Calculated properties

- B2Fe5Si [I4/mcm, no. 140]: GGA-PBEsol mean spin polarisation of a current that phonons alone scatter 23 %, largest spin polarisation along any direction of a current that phonons alone scatter 24 %, size of the mean spin polarisation of a current that phonons alone scatter 23 %, phonon-limited resistivity at 300 K along the best direction 61.74 μΩ cm
- Cu2MnSe4 [Imma, no. 74]: GGA-PBEsol mean spin polarisation of a current that phonons alone scatter 14 %, largest spin polarisation along any direction of a current that phonons alone scatter 24 %, size of the mean spin polarisation of a current that phonons alone scatter 14 %, phonon-limited resistivity at 300 K along the best direction 49.20 μΩ cm